DFT results

RbFeCr₂O₈ (Pnma) was studied in HSE, where its high-frequency dielectric constant equals 3.82, its refractive index n equals 1.95, its birefringence equals 0.136, its electronic zero-frequency reflectivity R(0) equals 0.104 and its electronic polarisability equals 20.3 Å³ per formula unit.
Within r²SCAN, AsP₂O₇ (P1) is found to have a high-frequency dielectric constant of 2.99, an ionic dielectric constant of 6.05, a refractive index n of 1.73, a birefringence of 0.072, an electronic zero-frequency reflectivity R(0) of 0.071 and an electronic polarisability of 11.9 Å³ per formula unit.
CdCN₃H₆I₃ (Cc) was studied in HSE, where its high-frequency dielectric constant equals 3.30, its refractive index n equals 1.82, its birefringence equals 0.092, its electronic zero-frequency reflectivity R(0) equals 0.084 and its electronic polarisability equals 26.9 Å³ per formula unit.
Within r²SCAN+U and HSE06, NiV₂Te₂O₁₀ (P1̄) is found to have a high-frequency dielectric constant of 5.26, an ionic dielectric constant of 17.0, a refractive index n of 2.29, a birefringence of 0.282, an electronic zero-frequency reflectivity R(0) of 0.154 and an electronic polarisability of 25.0 Å³ per formula unit.
strontium bismuth tantalum oxide (Cmc2₁) was studied in HSE, where its high-frequency dielectric constant equals 4.24, its refractive index n equals 2.06, its birefringence equals 0.058, its electronic zero-frequency reflectivity R(0) equals 0.120 and its electronic polarisability equals 28.3 Å³ per formula unit. In experiments on it, the electronic permittivity is 5.3. In experiments on SrBi2Ta2O9 (Cmc21), the refractive index is 2.25 (film, at 1064 nm).
Within r²SCAN+U and HSE06, CsMn(CN)₃ (Fm3̄m) is found to have a high-frequency dielectric constant of 4.69, an ionic dielectric constant of 5.13, a refractive index n of 2.17, a birefringence of 0.142, an electronic zero-frequency reflectivity R(0) of 0.136 and an electronic polarisability of 16.9 Å³ per formula unit.
Within HSE, ZnInRhO₄ (Imma) is found to have a high-frequency dielectric constant of 4.67, a refractive index n of 2.16, a birefringence of 0.112, an electronic zero-frequency reflectivity R(0) of 0.135 and an electronic polarisability of 10.9 Å³ per formula unit.
RbYbI₃ (Pnma) was studied in r²SCAN and r²SCAN+rVV10, where its high-frequency dielectric constant equals 3.84, its ionic dielectric constant equals 2.79, its refractive index n equals 1.96, its birefringence equals 0.112, its electronic zero-frequency reflectivity R(0) equals 0.105 and its electronic polarisability equals 23.4 Å³ per formula unit.
Within HSE, Zn₃CrN₄ (Pmn2₁) is found to have a high-frequency dielectric constant of 7.46, a refractive index n of 2.73, a birefringence of 0.116, an electronic zero-frequency reflectivity R(0) of 0.215 and an electronic polarisability of 14.7 Å³ per formula unit.
ZnO (P63mc) was studied in HSE, where its high-frequency dielectric constant equals 3.78, its refractive index n equals 1.94, its birefringence equals 0.004, its electronic zero-frequency reflectivity R(0) equals 0.103 and its electronic polarisability equals 2.71 Å³ per formula unit. Measurements on ZnO (wurtzite, P63mc) find an electronic permittivity of 3.7 (298 K) and a refractive index of 2.008 (one of two listed values). Measurements on ZnO (zincite, P63mc) find a size of the birefringence of 0.016 (at 589 nm, natural crystal, 99.63% ZnO).
CsHgBr₃ (P3₁21) was studied in HSE, where its high-frequency dielectric constant equals 3.78, its refractive index n equals 1.95, its birefringence equals 0.046, its electronic zero-frequency reflectivity R(0) equals 0.103 and its electronic polarisability equals 20.6 Å³ per formula unit.
Ca₂TiVO₆ (P2₁/c) was studied in r²SCAN+U and HSE06 (remark: has imaginary modes), where its high-frequency dielectric constant equals 5.43, its refractive index n equals 2.33, its birefringence equals 0.051, its electronic zero-frequency reflectivity R(0) equals 0.160, its electronic polarisability equals 15.6 Å³ per formula unit and its max. polar LO freq. equals 816 cm^-1.
Na₂PtH₆ (Fm3̄m) was studied in HSE, where its high-frequency dielectric constant equals 3.10, its refractive index n equals 1.76, its birefringence equals 0.000, its electronic zero-frequency reflectivity R(0) equals 0.076 and its electronic polarisability equals 9.42 Å³ per formula unit.
Within r²SCAN+U and HSE06, Sr₂HfVO₆ (C2/m) is found to have a high-frequency dielectric constant of 4.63, an ionic dielectric constant of 42.6, a refractive index n of 2.15, a birefringence of 0.067, an electronic zero-frequency reflectivity R(0) of 0.133 and an electronic polarisability of 16.4 Å³ per formula unit.
Within r²SCAN, Ba₃(CO₃)Cl₄ (Pnma) is found to have a high-frequency dielectric constant of 2.98, an ionic dielectric constant of 6.48, a refractive index n of 1.73, a birefringence of 0.045, an electronic zero-frequency reflectivity R(0) of 0.071 and an electronic polarisability of 23.8 Å³ per formula unit.
Rb₂AgNbS₄ (Fddd) was studied in HSE, where its high-frequency dielectric constant equals 3.91, its refractive index n equals 1.98, its birefringence equals 0.273, its electronic zero-frequency reflectivity R(0) equals 0.108 and its electronic polarisability equals 27.2 Å³ per formula unit.